Calculated properties

* Co₂Fe₈Si [C2/m, monoclinic], (201) surface plane: r2SCAN meta-GGA surface energy 2.58 J/m²
* Y₆AsSb₅ [C2/m, monoclinic], (010) surface plane, slab thickness = 12.8 Å: HSE06 hybrid DFT (remark: doubtful: it includes the strain energy of another functional's geometry) surface energy 1.08 J/m²